amorphous Hf58Y20Nb16Zr6 oxide; r2SCAN+rVV10 (remark: a learned potential made the glass); average BEC of Hf: 5.02 e; average BEC of Nb: 5.71 e; average BEC of O: -2.48 e; average BEC of Y: 4.01 e; average BEC of Zr: 5.05 e
glassy Ta<sub>2</sub>O<sub>5</sub>–SiO<sub>2</sub> (78.6 mol% Ta<sub>2</sub>O<sub>5</sub>, 21.4 mol% SiO<sub>2</sub>); r2SCAN+rVV10 (remark: a learned potential made the glass); average BEC of O: -2.42 e; average BEC of Si: 3.90 e; average BEC of Ta: 6.19 e
glassy SnO<sub>2</sub>–Ga<sub>2</sub>O<sub>3</sub>–ZnO (40.7 mol% SnO<sub>2</sub>, 19.8 mol% Ga<sub>2</sub>O<sub>3</sub>, 39.5 mol% ZnO); r2SCAN+rVV10 (remark: a learned potential made the glass); average BEC of Ga: 3.00 e; average BEC of O: -2.04 e; average BEC of Sn: 3.98 e; average BEC of Zn: 2.19 e